First-principles data

DFT-PBEsol gives MnSi4 in Im-3m a density of 3.844 g/cm³, a ⟨dNN⟩ of 2.272 Å, a lattice parameter a of 5.248 Å and a mean distance between the silicon site and the 2 closest atoms of 2.272 Å. DFT-r2SCAN gives lanthanum ruthenium germanide (La₅Ru₂Ge) in I4/mcm a nearest-neighbour La–Ru distance of 2.87 Å and a nearest-neighbour La–Ge distance of 3.34 Å. DFT-r2SCAN gives Hg substituting for Ga (site 2 of 3) in ScFe6Ga6 in C2/m (1 in 12) a D(E) averaged from about 0.4 eV below to about 0.4 eV above EF of 0.487 states/eV per atom, a spin polarization around the Fermi energy of -3.88 %, a total magnetization of the cell of 25.53 μ_B and a maximum local spin moment of 2.499 μ_B. DFT-r2SCAN predicts that Mg on Al's site next to Mg on Al's site in theta-Al2O3 in C2/m has a binding energy of the complex for (Mg_Al–Mg_Al)⁰ formed from Mg_Al⁰ + Mg_Al⁰ (energy cost of separating the pair) of -0.20 eV, a binding energy of the complex for (Mg_Al–Mg_Al)⁻¹ formed from Mg_Al⁻¹ + Mg_Al⁰ (energy cost of separating the pair) of -0.16 eV and a binding energy of the complex for (Mg_Al–Mg_Al)⁻² formed from Mg_Al⁻¹ + Mg_Al⁻¹ (energy cost of separating the pair) of -0.58 eV. DFT (LDA) predicts that Cs2K2ZnBi2 in R-3m has an E_form of -0.39 eV per atom. DFT-r2SCAN gives the (0001) surface plane of scandium gallium telluride (Sc₁₀Ga₃Te₃) in P6̄2m a specific surface energy of 0.84 J m-2. PET-OMat-S (machine-learned potential) gives Ir3Co in Pm-3m an atomic volume of 13.6 Å^3/atom. DFT-r2SCAN gives ErNi₄Au intermetallic in F4̄3m an average atomic basin volume of erbium from Bader analysis of 13.3 Å^3, an average atomic basin volume of nickel from Bader analysis of 12.1 Å^3 and an average atomic basin volume of gold from Bader analysis of 19.6 Å^3. DFT-r2SCAN predicts that lanthanum copper zinc arsenide (La₃Cu₂Zn₂As₄) in P3̄m1 has a 400–700 nm absorption cross section per volume of a sphere in water in the small-particle limit of 12 μm²/μm³ and a 700–1350 nm absorption cross section per volume of a sphere in water in the small-particle limit of 4.6 μm²/μm³. revPBE0 gives C2H6Cl5TaTe in Cmc21 (+3.6% shear strain between [010] and [001]) a theoretical energy gap of 3.57 eV. PET-OMat-S (machine-learned potential) gives Ba2Au5As3 in P-4m2 a G_Hill of 16.87 GPa, an E_VRH of 46.44 GPa, an elastic tensor component C11 of 97.04 GPa, an elastic tensor component C12 of 41.13 GPa, an elastic tensor component C13 of 49.28 GPa and an elastic tensor component C33 of 89.29 GPa. r²SCAN+U predicts that cesium barium plutonium bromide (CsBaPuBr₆) in P3̄1c has an average atomic basin volume of cesium from Bader analysis of 41.5 Å^3, an average atomic basin volume of barium from Bader analysis of 29.2 Å^3, an average atomic basin volume of plutonium from Bader analysis of 21.6 Å^3 and an average atomic basin volume of bromine from Bader analysis of 45.3 Å^3. DFT-r2SCAN gives barium nickel germanide (BaNi₂Ge) in P6₃/mmc a majority-minus-minority spin polarisation of the current of 0.00 %, a minimum plasma energy ħω_p over all directions of 1.14 eV, a ħω_p (largest principal component) of 5.94 eV, a ρλ of 11.7 10⁻¹⁶ Ω m², a ρ0λ along the optimal transport axis of 8.0 10⁻¹⁶ Ω m² and a ρλ along the worst axis of 149.8 10⁻¹⁶ Ω m². r²SCAN+rVV10 predicts that WSTe/MoTeSe bilayer has an interlayer binding energy per unit area of 18.1 meV/Å^2, an interfacial distance of 3.70 Å and an interface dipole Δ of -0.151 eV. DFT-r2SCAN gives HfSn₂SiO₈ in Pmmn a median of the energy distribution of optical transitions of 10.17 eV. DFT-r2SCAN predicts that calcium platinum silver antimonide (Ca₂Pt₄AgSb₃) in P4̄m2 has a Fermi-level DOS projected onto Ca 3d orbitals (per eV per Ca atom) of 0.27, a Fermi-level DOS projected onto Pt 5d orbitals (per eV per Pt atom) of 0.32, a Fermi-level DOS projected onto Ag 4d orbitals (per eV per Ag atom) of 0.054, a Fermi-level DOS projected onto Sb 5s orbitals (per eV per Sb atom) of 0.044 and a Fermi-level DOS projected onto Sb 5p orbitals (per eV per Sb atom) of 0.41.